Calculations on rhombohedral BaPH (R3m) with PBEsol (remark: doubtful) yield a mean clamped-ion dielectric constant of 7.452 and a n_avg (long-wavelength limit, mean over directions) of 2.730.